DFT results

Ir1 La1 Lu5 Te2 in Amm2 by PET-MAD-S 1.6 (machine-learned potential) => cell volume V 470.9 Å³, number of atoms in the cell 18
In3 Sc2 Zr1 in P4/mmm by r2SCAN => cell volume V (Z = 1) 132.7 Å³
Tl3SeCl in C2/m by r2SCAN+rVV10 => cell volume V (Z = 4) 626.6 Å³, volume per atom 31.33 Å³
La1 Se2 in P2₁/c by r2SCAN+rVV10 => cell volume V 311.5 Å³, number of formula units Z 4, volume per atom 25.96 Å³
O6 S2 Sr1 in R3 by r2SCAN+rVV10 => cell volume V (hexagonal axes, Z = 3) 494.1 Å³, volume per atom 18.30 Å³
Bi1 Pd2 Sb1 in Pbcm by r2SCAN => cell volume V 346.1 Å³, number of formula units Z 4, volume per atom 21.63 Å³
Be2 Cd1 Hg1 Te4 in I4̄2m by HSE06 => cell volume V 452.9 Å³, number of formula units Z 2
Sc2NiAl in P4/mmm by SevenNet-0 (machine-learned potential) => cell volume V (4 atoms) 70.67 Å³
ordered Mg₀.₂₅Cd₀.₇₅S₀.₂₅Se₀.₇₅ in Cm by PBEsol => cell volume V 427.6 Å³, number of atoms in the cell 16
Ge2 La1 Zn2 in P3̄m1 by HSE06 => cell volume V (5 atoms) 111.3 Å³
N3 Sc1 Ti2 in P3̄m1 by r2SCAN => cell volume V 60.12 Å³, number of atoms in the cell 6
Ga1 Se8 Ti1 V3 in R3m by r2SCAN => cell volume V (hexagonal axes, Z = 3) 835.0 Å³